Calculated properties

Co2Pd2Pt3 (space group C2/m) was studied in r2SCAN, where its 11 component of the elastic stiffness tensor in Voigt notation equals 323 GPa, its 12 component of the elastic stiffness tensor in Voigt notation equals 186 GPa, its 13 component of the elastic stiffness tensor in Voigt notation equals 146 GPa, its 22 component of the elastic stiffness tensor in Voigt notation equals 279 GPa, its 23 component of the elastic stiffness tensor in Voigt notation equals 195 GPa and its 33 component of the elastic stiffness tensor in Voigt notation equals 300 GPa.

Within r2SCAN+rVV10, C22H32S4 (space group P-1) is found to have a 24 component of the elastic stiffness tensor in Voigt notation of 0.5 GPa, a 25 component of the elastic stiffness tensor in Voigt notation of 0.8 GPa, a 26 component of the elastic stiffness tensor in Voigt notation of -0.4 GPa, a 34 component of the elastic stiffness tensor in Voigt notation of 1.4 GPa, a 35 component of the elastic stiffness tensor in Voigt notation of 10.6 GPa and a 36 component of the elastic stiffness tensor in Voigt notation of 2.0 GPa.

Co2Ni6Pt (space group C2/m) was studied in r2SCAN, where its 44 component of the elastic stiffness tensor in Voigt notation equals 152 GPa, its 55 component of the elastic stiffness tensor in Voigt notation equals 87.4 GPa, its 66 component of the elastic stiffness tensor in Voigt notation equals 145 GPa, its 15 component of the elastic stiffness tensor in Voigt notation equals 29.1 GPa, its 25 component of the elastic stiffness tensor in Voigt notation equals 5.0 GPa and its 35 component of the elastic stiffness tensor in Voigt notation equals -36.5 GPa.

Bi2Nb3S6 (space group P63/mcm) was studied in r2SCAN, where its 11 component of the elastic stiffness tensor in Voigt notation equals 147 GPa, its 12 component of the elastic stiffness tensor in Voigt notation equals 47.7 GPa, its 13 component of the elastic stiffness tensor in Voigt notation equals 25.9 GPa, its 33 component of the elastic stiffness tensor in Voigt notation equals 160 GPa and its 44 component of the elastic stiffness tensor in Voigt notation equals 8.3 GPa.

Ti4TaB6 (space group Cmmm) was studied in r2SCAN, where its 44 component of the elastic stiffness tensor in Voigt notation equals 216 GPa, its 55 component of the elastic stiffness tensor in Voigt notation equals 262 GPa and its 66 component of the elastic stiffness tensor in Voigt notation equals 220 GPa.

Within r2SCAN, MgZn2TeO6 (space group C2/c) is found to have a 46 component of the elastic stiffness tensor in Voigt notation of 5.5 GPa.

AgZn2 (space group C2/m) was studied in r2SCAN, where its 11 component of the elastic stiffness tensor in Voigt notation equals 164 GPa, its 12 component of the elastic stiffness tensor in Voigt notation equals 72.8 GPa, its 13 component of the elastic stiffness tensor in Voigt notation equals 81.6 GPa, its 22 component of the elastic stiffness tensor in Voigt notation equals 149 GPa, its 23 component of the elastic stiffness tensor in Voigt notation equals 80.6 GPa and its 33 component of the elastic stiffness tensor in Voigt notation equals 135 GPa.

Within r2SCAN, SrZn2N2 (space group C2/m) is found to have a 46 component of the elastic stiffness tensor in Voigt notation of 4.1 GPa.

Ta2VC2 (space group R-3m) was studied in r2SCAN, where its 11 component of the elastic stiffness tensor in Voigt notation equals 511 GPa, its 12 component of the elastic stiffness tensor in Voigt notation equals 123 GPa, its 13 component of the elastic stiffness tensor in Voigt notation equals 166 GPa, its 33 component of the elastic stiffness tensor in Voigt notation equals 513 GPa, its 44 component of the elastic stiffness tensor in Voigt notation equals 160 GPa and its 14 component of the elastic stiffness tensor in Voigt notation equals -26.1 GPa.

Within r2SCAN, NaPO3 (space group P-1) is found to have a 11 component of the elastic stiffness tensor in Voigt notation of 153 GPa, a 12 component of the elastic stiffness tensor in Voigt notation of 25.8 GPa, a 13 component of the elastic stiffness tensor in Voigt notation of 26.4 GPa, a 22 component of the elastic stiffness tensor in Voigt notation of 90.2 GPa, a 23 component of the elastic stiffness tensor in Voigt notation of 26.6 GPa and a 33 component of the elastic stiffness tensor in Voigt notation of 68.6 GPa.

Within r2SCAN, Sr2Ag3 (space group Cmcm) is found to have a 11 component of the elastic stiffness tensor in Voigt notation of 40.6 GPa, a 12 component of the elastic stiffness tensor in Voigt notation of 24.5 GPa, a 13 component of the elastic stiffness tensor in Voigt notation of 26.7 GPa, a 22 component of the elastic stiffness tensor in Voigt notation of 54.3 GPa, a 23 component of the elastic stiffness tensor in Voigt notation of 34.1 GPa and a 33 component of the elastic stiffness tensor in Voigt notation of 60.8 GPa.

C8H9CoNO6 (space group P-1) was studied in r2SCAN+rVV10, where its 24 component of the elastic stiffness tensor in Voigt notation equals -6.0 GPa, its 25 component of the elastic stiffness tensor in Voigt notation equals -1.7 GPa, its 26 component of the elastic stiffness tensor in Voigt notation equals -2.3 GPa, its 34 component of the elastic stiffness tensor in Voigt notation equals -24.8 GPa, its 35 component of the elastic stiffness tensor in Voigt notation equals -3.5 GPa and its 36 component of the elastic stiffness tensor in Voigt notation equals -3.8 GPa.

RbAl3P6O20 (space group C2221) was studied in r2SCAN, where its 11 component of the elastic stiffness tensor in Voigt notation equals 130 GPa, its 12 component of the elastic stiffness tensor in Voigt notation equals 18.8 GPa, its 13 component of the elastic stiffness tensor in Voigt notation equals 31.6 GPa, its 22 component of the elastic stiffness tensor in Voigt notation equals 124 GPa, its 23 component of the elastic stiffness tensor in Voigt notation equals 21.9 GPa and its 33 component of the elastic stiffness tensor in Voigt notation equals 166 GPa.

PbAl2Si2O8 (space group C2/c) was studied in r2SCAN, where its 46 component of the elastic stiffness tensor in Voigt notation equals 2.2 GPa.

CuPSe (space group Pnma) was studied in r2SCAN, where its 11 component of the elastic stiffness tensor in Voigt notation equals 159 GPa, its 12 component of the elastic stiffness tensor in Voigt notation equals 48.1 GPa, its 13 component of the elastic stiffness tensor in Voigt notation equals 53.7 GPa, its 22 component of the elastic stiffness tensor in Voigt notation equals 90.0 GPa, its 23 component of the elastic stiffness tensor in Voigt notation equals 74.4 GPa and its 33 component of the elastic stiffness tensor in Voigt notation equals 106 GPa.

Within r2SCAN, KBi(SO4)Cl2 (space group P212121) is found to have a 44 component of the elastic stiffness tensor in Voigt notation of 12.0 GPa, a 55 component of the elastic stiffness tensor in Voigt notation of 12.4 GPa and a 66 component of the elastic stiffness tensor in Voigt notation of 9.8 GPa.

Within r2SCAN, Ba(O2)2 (space group P21/c) is found to have a 11 component of the elastic stiffness tensor in Voigt notation of 71.1 GPa, a 12 component of the elastic stiffness tensor in Voigt notation of 23.2 GPa, a 13 component of the elastic stiffness tensor in Voigt notation of 17.1 GPa, a 22 component of the elastic stiffness tensor in Voigt notation of 63.0 GPa, a 23 component of the elastic stiffness tensor in Voigt notation of 23.6 GPa and a 33 component of the elastic stiffness tensor in Voigt notation of 31.4 GPa.

kappa-Hf9Mo4Ge was studied in r2SCAN, where its 11 component of the elastic stiffness tensor in Voigt notation equals 208 GPa, its 12 component of the elastic stiffness tensor in Voigt notation equals 95.4 GPa, its 13 component of the elastic stiffness tensor in Voigt notation equals 112 GPa, its 33 component of the elastic stiffness tensor in Voigt notation equals 253 GPa and its 44 component of the elastic stiffness tensor in Voigt notation equals 75.0 GPa.

Within r2SCAN, Sc4ZrIr5 (space group P4/mmm) is found to have a 11 component of the elastic stiffness tensor in Voigt notation of 286 GPa, a 12 component of the elastic stiffness tensor in Voigt notation of 103 GPa, a 13 component of the elastic stiffness tensor in Voigt notation of 143 GPa, a 33 component of the elastic stiffness tensor in Voigt notation of 258 GPa, a 44 component of the elastic stiffness tensor in Voigt notation of 81.3 GPa and a 66 component of the elastic stiffness tensor in Voigt notation of 76.5 GPa.

Within r2SCAN+rVV10, In2SiTe6 (space group C2/c) is found to have a 11 component of the elastic stiffness tensor in Voigt notation of 62.3 GPa, a 12 component of the elastic stiffness tensor in Voigt notation of 18.7 GPa, a 13 component of the elastic stiffness tensor in Voigt notation of 14.4 GPa, a 22 component of the elastic stiffness tensor in Voigt notation of 27.7 GPa, a 23 component of the elastic stiffness tensor in Voigt notation of 10.0 GPa and a 33 component of the elastic stiffness tensor in Voigt notation of 17.0 GPa.

AuSbO3 (space group C2/m) was studied in r2SCAN, where its 11 component of the elastic stiffness tensor in Voigt notation equals 137 GPa, its 12 component of the elastic stiffness tensor in Voigt notation equals 67.0 GPa, its 13 component of the elastic stiffness tensor in Voigt notation equals 30.5 GPa, its 22 component of the elastic stiffness tensor in Voigt notation equals 133 GPa, its 23 component of the elastic stiffness tensor in Voigt notation equals 12.6 GPa and its 33 component of the elastic stiffness tensor in Voigt notation equals 242 GPa.

Within r2SCAN, Ni2IrCu2Zn2 (space group C2/m) is found to have a 46 component of the elastic stiffness tensor in Voigt notation of 1.2 GPa.

Ti6RuSi2 (space group P-62m) was studied in r2SCAN, where its 11 component of the elastic stiffness tensor in Voigt notation equals 244 GPa, its 12 component of the elastic stiffness tensor in Voigt notation equals 102 GPa, its 13 component of the elastic stiffness tensor in Voigt notation equals 105 GPa, its 33 component of the elastic stiffness tensor in Voigt notation equals 200 GPa and its 44 component of the elastic stiffness tensor in Voigt notation equals 85.4 GPa.

Within r2SCAN, Sc4GaSe2S (space group P2/m) is found to have a 46 component of the elastic stiffness tensor in Voigt notation of 20.0 GPa.

VSbS3 (space group Pnma) was studied in r2SCAN+rVV10, where its 44 component of the elastic stiffness tensor in Voigt notation equals 28.2 GPa, its 55 component of the elastic stiffness tensor in Voigt notation equals 24.1 GPa and its 66 component of the elastic stiffness tensor in Voigt notation equals 50.5 GPa.

Within r2SCAN, MgHfNiZn (space group F-43m) is found to have a 11 component of the elastic stiffness tensor in Voigt notation of 161 GPa, a 12 component of the elastic stiffness tensor in Voigt notation of 93.4 GPa and a 44 component of the elastic stiffness tensor in Voigt notation of 74.6 GPa.

Within r2SCAN, PtSi4P4 (space group P1) is found to have a 44 component of the elastic stiffness tensor in Voigt notation of 67.6 GPa, a 55 component of the elastic stiffness tensor in Voigt notation of 87.8 GPa, a 66 component of the elastic stiffness tensor in Voigt notation of 80.3 GPa, a 14 component of the elastic stiffness tensor in Voigt notation of -7.3 GPa, a 15 component of the elastic stiffness tensor in Voigt notation of 14.4 GPa and a 16 component of the elastic stiffness tensor in Voigt notation of 1.2 GPa.

Within r2SCAN, Sr2AuF6 (space group Cmce) is found to have a 11 component of the elastic stiffness tensor in Voigt notation of 119 GPa, a 12 component of the elastic stiffness tensor in Voigt notation of 53.0 GPa, a 13 component of the elastic stiffness tensor in Voigt notation of 53.1 GPa, a 22 component of the elastic stiffness tensor in Voigt notation of 97.3 GPa, a 23 component of the elastic stiffness tensor in Voigt notation of 51.1 GPa and a 33 component of the elastic stiffness tensor in Voigt notation of 97.9 GPa.

Within r2SCAN+U, CuMgMn3O8 (space group Cm) is found to have a 44 component of the elastic stiffness tensor in Voigt notation of 66.5 GPa, a 55 component of the elastic stiffness tensor in Voigt notation of 60.9 GPa, a 66 component of the elastic stiffness tensor in Voigt notation of 46.2 GPa, a 15 component of the elastic stiffness tensor in Voigt notation of -18.2 GPa, a 25 component of the elastic stiffness tensor in Voigt notation of 12.7 GPa and a 35 component of the elastic stiffness tensor in Voigt notation of 18.9 GPa.

Within r2SCAN, Au3ScO6 (space group P-1) is found to have a 24 component of the elastic stiffness tensor in Voigt notation of -17.1 GPa, a 25 component of the elastic stiffness tensor in Voigt notation of 9.9 GPa, a 26 component of the elastic stiffness tensor in Voigt notation of -70.8 GPa, a 34 component of the elastic stiffness tensor in Voigt notation of -11.0 GPa, a 35 component of the elastic stiffness tensor in Voigt notation of 6.0 GPa and a 36 component of the elastic stiffness tensor in Voigt notation of -30.2 GPa.

Within r2SCAN+rVV10, CsGdHgSe3 (space group Cmcm) is found to have a 44 component of the elastic stiffness tensor in Voigt notation of 11.6 GPa, a 55 component of the elastic stiffness tensor in Voigt notation of 19.9 GPa and a 66 component of the elastic stiffness tensor in Voigt notation of 16.3 GPa.

AuGaS2 (space group Cc) was studied in r2SCAN, where its 44 component of the elastic stiffness tensor in Voigt notation equals 20.8 GPa, its 55 component of the elastic stiffness tensor in Voigt notation equals 35.6 GPa, its 66 component of the elastic stiffness tensor in Voigt notation equals 23.5 GPa, its 15 component of the elastic stiffness tensor in Voigt notation equals 12.8 GPa, its 25 component of the elastic stiffness tensor in Voigt notation equals 5.4 GPa and its 35 component of the elastic stiffness tensor in Voigt notation equals 6.9 GPa.